Simulation summary

La3CSe2 (space group Fddd)
functional: r2SCAN+rVV10
mean Bader basin volume (La): 22.5 Å³
mean Bader basin volume (C): 22.6 Å³
mean Bader basin volume (Se): 32.1 Å³

Th4GeAsS2 (space group P2/m)
functional: r2SCAN+rVV10
mean Bader basin volume (Th): 23.6 Å³
mean Bader basin volume (Ge): 29.6 Å³
mean Bader basin volume (As): 29.5 Å³
mean Bader basin volume (S): 24.8 Å³

Ba2Mg5Zn4 (space group C2/m)
functional: r²SCAN
mean Bader basin volume (Ba): 32.5 Å³
mean Bader basin volume (Mg): 15.1 Å³
mean Bader basin volume (Zn): 39.2 Å³

Sr2LaAg (space group P4mm)
functional: r²SCAN
mean Bader basin volume (Sr): 37.0 Å³
mean Bader basin volume (La): 43.8 Å³
mean Bader basin volume (Ag): 40.9 Å³

MgCu6Ge2 (space group P4/mmm)
functional: r²SCAN
mean Bader basin volume (Mg): 6.9 Å³
mean Bader basin volume (Cu): 12.9 Å³
mean Bader basin volume (Ge): 21.4 Å³

tetragonal Na3SbS4 (space group P-421c)
functional: r²SCAN
mean Bader basin volume (Na): 10.1 Å³
mean Bader basin volume (Sb): 17.6 Å³
mean Bader basin volume (S): 34.7 Å³

Zr2ON2 (space group Pnma)
functional: r²SCAN
mean Bader basin volume (Zr): 10.3 Å³
mean Bader basin volume (O): 11.6 Å³
mean Bader basin volume (N): 12.1 Å³

BaAu3GaAl (space group Cmcm)
functional: r²SCAN
mean Bader basin volume (Ba): 28.8 Å³
mean Bader basin volume (Au): 31.7 Å³
mean Bader basin volume (Ga): 16.4 Å³
mean Bader basin volume (Al): 8.0 Å³